Computed values

Crystal, Space group, Case, Theory, E_vac − EF [eV]
Zr₃ZnO, Cmcm, "(110) surface plane, film thickness 9.7 Å", DFT-r2SCAN, 3.5